Calculated properties

Ca3HfZr2N6 (space group C2/m), (11-2) surface, ending in 3 N over Ca3HfZr2
functional: r2SCAN
surface energy: 1.08 J m⁻²

La₂MgGeO₆ (112) surface (space group P2₁/c, #14)
functional: r2SCAN
surface energy: 1.26 J m⁻²

Cu2TeS2 (space group C2/m), (001) surface
functional: r2SCAN+rVV10
surface energy: 0.07 J m⁻²

MoB₂Te₄ (0001) surface (space group P6̄m2, #187)
functional: r2SCAN+rVV10
surface energy: 0.17 J m⁻²

Ga₂PAs (100) surface (space group Pca2₁, #29), 10.2 Å film
functional: HSE06
surface energy: 0.57 J m⁻²

LiBeSb (0001) surface (space group P6₃mc, #186)
functional: r2SCAN+rVV10
surface energy: 0.71 J m⁻²

Ca3HgBi2 (space group P-3m1), (10-10) surface
functional: r2SCAN
surface energy: 0.53 J m⁻²

Pd₈AuZn₂ (001) surface (space group C2/m, #12), 5.9 Å film
functional: r2SCAN
surface energy: 1.68 J m⁻²